Computed values

| formula | symmetry | case | method | result |
|---|---|---|---|---|
| K₂BaCeF₈ | I4̄m2 | - | r2SCAN | mh (∥ ab) 9.2 m0; m*h,∥c 17 m0 |
| Cs2LuGaO4 | Cc | - | r2SCAN | magnetization M 0.00 Bohr magnetons per atom |
| Pd2In3 | P-3m1 | -1% uniaxial strain along [11-20] | r2SCAN | density of states within about 0.2 eV of the Fermi energy 0.277 states/eV per atom; energy relative to the unstrained structure 0.558 meV atom⁻¹; σ (uniaxial, tension positive) -0.972 GPa |
| Cs₂Gd₂TeS₃ | P3m1 | - | r2SCAN+rVV10 | formation energy per atom -1.99 eV/atom |